According to r2SCAN meta-GGA, B33 TiNi(0 1 0) in Cmcm has an adsorption energy of intact NH3 (r²SCAN) of -1.19 eV.
At the r2SCAN meta-GGA level, L11 NiCu(01-12) shows an adsorption energy of intact NH3 (r²SCAN) of -0.83 eV.